Simulation summary

DFT (LDA) predicts that HfW (Fd-3m, #227) has a density of states within about 0.2 eV of the Fermi energy of 1.110 states/eV per atom and a Fermi velocity averaged over the Fermi surface of 5.591 10⁵ m/s.
DFT (LDA) gives NbRu2Ni (P4/mmm, #123) (biaxially strained by -2.4% in the (100) plane) a density of states within about 0.2 eV of the Fermi energy of 0.852 states/eV per atom and a Fermi velocity averaged over the Fermi surface of 4.221 10⁵ m/s.
hybrid DFT (HSE06) gives TiVGe (I4/mmm, #139) (under uniaxial strain of -0.5% in the [100] direction) a density of states within about 0.2 eV of the Fermi energy of 0.414 states/eV per atom, a strain energy E_s of -0.035 meV/atom and a tension-positive uniaxial stress of 0.094 GPa.
AM05 gives HfNiSi2 (Pmn21) a density of states within about 0.2 eV of the Fermi energy of 0.281 states/eV per atom.
r2SCAN+rVV10 predicts that A15 V3Pt (Pm-3n) (-3% uniaxial strain along [111]) has a density of states within about 0.2 eV of the Fermi energy of 1.333 states/eV per atom.
hybrid DFT (HSE06) predicts that the (110) surface of V2AuS4 (Imm2) (15.3 Å film) has a density of states within about 0.2 eV of the Fermi energy of 0.191 states/eV per atom.
DFT (r2SCAN) gives Hf2RhGa (P4/mmm, #123) a density of states within about 0.2 eV of the Fermi energy of 0.790 states/eV per atom and a Fermi velocity averaged over the Fermi surface of 4.237 10⁵ m/s.
optB86b-vdW predicts that Ta5Mo2 (R-3m, #166) has a density of states within about 0.2 eV of the Fermi energy of 0.983 states/eV per atom.